First-principles data

[r2SCAN+rVV10] La5Si3Br (No. 193), partner: Al(001), face: (0 0 1): work of adhesion to Al(001) (r2SCAN+rVV10) = 1.67 J/m2, wetting ratio with the aluminum (001) surface calculated using r2SCAN with the rVV10 van der Waals correction = 0.68